Calculated properties

compound & space group & case & functional & remark & result \\
\hline
Co$_{21}$GaHfB$_6$ & #225 & disordered solid solution & r2SCAN & - & mixing energy -0.3 meV/atom; interaction parameter -0.020 eV per shared site; net spin moment 0.93 μB/atom; density 8.99 g/cm³; volume above Vegard's law 0.1 % \\
CdSn$_{0.9}$Si$_{0.1}$P$_2$ & #122 & disordered solid solution & r²SCAN+rVV10 & - & mixing energy 4.5 meV/atom; interaction parameter 0.199 eV per shared site; density 4.76 g/cm³; volume above Vegard's law 0.0 % \\
Sc$_5$Ge$_{0.75}$Ga$_{2.25}$ & #193 & disordered solid solution & r2SCAN & - & mixing energy -9.6 meV/atom; interaction parameter -0.136 eV per shared site; density 4.37 g/cm³; volume above Vegard's law -0.3 % \\
Ca$_{0.375}$Y$_{0.625}$VO$_3$ & #62 & disordered solid solution & r²SCAN+U & - & mixing energy -3.2 meV/atom; interaction parameter -0.068 eV per shared site; net spin moment 0.33 μB/atom; density 5.08 g/cm³; volume above Vegard's law -0.1 % \\
MgSi0.75Ge0.25N2 & Pna21 & random alloy & r2SCAN & - & mixing energy 5.4 meV/atom; interaction parameter 0.115 eV per shared site; density 3.49 g/cm³; volume above Vegard's law 0.0 % \\
Ca$_3$Ge$_{0.476}$Pb$_{0.524}$O & #221 & disordered solid solution & r2SCAN & - & mixing energy 3.8 meV/atom; interaction parameter 0.077 eV per shared site; density 4.26 g/cm³; volume above Vegard's law 0.0 % \\
Zr$_3$Si$_{0.5}$As$_{0.5}$ & #86 & disordered solid solution & r2SCAN & - & mixing energy -5.8 meV/atom; interaction parameter -0.093 eV per shared site; density 6.52 g/cm³; volume above Vegard's law 0.0 % \\
Co2MnGe0.25Sn0.75 & Fm-3m & random alloy & r2SCAN & - & mixing energy 9.5 meV/atom; interaction parameter 0.203 eV per shared site; net spin moment 1.28 μB/atom; density 9.12 g/cm³; volume above Vegard's law 0.1 % \\
Sr$_{1.8}$Ca$_{0.2}$CuO$_3$ & #71 & disordered solid solution & r2SCAN & - & mixing energy 5.5 meV/atom; interaction parameter 0.183 eV per shared site; net spin moment 0.00 μB/atom; density 5.38 g/cm³; volume above Vegard's law 0.1 % \\
Mg0.625Mn0.375Te & P63mc & random alloy & r²SCAN+rVV10 & - & mixing energy 6.1 meV/atom; interaction parameter 0.052 eV per shared site; density 4.17 g/cm³; volume above Vegard's law 0.3 % \\
Sc$_{0.5}$Np$_{0.5}$N & #225 & disordered solid solution & r2SCAN & - & mixing energy 67.0 meV/atom; interaction parameter 0.536 eV per shared site; net spin moment 0.85 μB/atom; density 9.67 g/cm³; volume above Vegard's law 0.6 % \\
CuAl$_{0.25}$Ga$_{0.75}$S$_2$ & #122 & disordered solid solution & r2SCAN & - & mixing energy 0.5 meV/atom; interaction parameter 0.011 eV per shared site; density 4.18 g/cm³; volume above Vegard's law 0.0 % \\
LaCu$_{0.625}$Al$_{0.375}$O$_3$ & #167 & disordered solid solution & r2SCAN & The cell didn't keep the structure that is given, since the atoms of one kind of site moved 0.09 Å together, so its values are those of a distorted form & mixing energy 22.6 meV/atom; interaction parameter 0.482 eV per shared site; net spin moment 0.00 μB/atom; density 6.96 g/cm³; volume above Vegard's law 0.3 % \\
Mo$_{0.923}$Si$_{0.077}$S$_2$ & #160 & disordered solid solution & r²SCAN+rVV10 & - & mixing energy 29.6 meV/atom; interaction parameter 1.251 eV per shared site; density 4.71 g/cm³; volume above Vegard's law 0.9 % \\
Co0.5Cr1.5B & I4/mcm & random alloy & r2SCAN & - & mixing energy 26.2 meV/atom; interaction parameter 0.210 eV per shared site; net spin moment 0.27 μB/atom; density 7.10 g/cm³; volume above Vegard's law 1.7 % \\
Y$_{0.5}$In$_{0.5}$TaO$_4$ & #13 & disordered solid solution & r2SCAN & - & mixing energy 16.8 meV/atom; interaction parameter 0.403 eV per shared site; density 7.74 g/cm³; volume above Vegard's law 1.7 % \\
Ti$_{1.476}$Zr$_{0.524}$Cu & #139 & disordered solid solution & r2SCAN & - & mixing energy 27.7 meV/atom; interaction parameter 0.215 eV per shared site; density 6.18 g/cm³; volume above Vegard's law 0.4 % \\
W$_{0.5}$Fe$_{1.5}$B & #140 & disordered solid solution & r2SCAN & - & mixing energy 95.7 meV/atom; interaction parameter 0.765 eV per shared site; net spin moment 1.14 μB/atom; density 10.25 g/cm³; volume above Vegard's law 2.0 % \\
Bi$_{1.75}$V$_{0.25}$Te$_3$ & #166 & disordered solid solution & r²SCAN+rVV10 & - & mixing energy 9.8 meV/atom; interaction parameter 0.224 eV per shared site; net spin moment 0.10 μB/atom; density 7.44 g/cm³; volume above Vegard's law 0.7 % \\
Sn0.881Zr0.119O2 & P42/mnm & random alloy & r2SCAN & - & mixing energy 9.1 meV/atom; interaction parameter 0.261 eV per shared site; density 6.69 g/cm³; volume above Vegard's law 0.1 % \\
Sb$_{0.5}$Bi$_{0.5}$Te & #164 & disordered solid solution & r²SCAN+rVV10 & - & mixing energy 0.8 meV/atom; interaction parameter 0.006 eV per shared site; density 7.22 g/cm³; volume above Vegard's law 0.1 % \\
ZrS$_{1.487}$O$_{0.513}$ & #164 & disordered solid solution & r²SCAN+rVV10 & - & mixing energy 22.7 meV/atom; interaction parameter 0.179 eV per shared site; density 3.77 g/cm³; volume above Vegard's law 6.3 % \\
As$_2$S$_{0.75}$Se$_{2.25}$ & #14 & disordered solid solution & r²SCAN+rVV10 & - & mixing energy 2.6 meV/atom; interaction parameter 0.023 eV per shared site; density 4.57 g/cm³; volume above Vegard's law 0.2 % \\
Y$_{0.5}$Zr$_{0.5}$B$_2$ & #191 & disordered solid solution & r2SCAN & - & mixing energy 21.3 meV/atom; interaction parameter 0.255 eV per shared site; density 5.54 g/cm³; volume above Vegard's law -0.3 % \\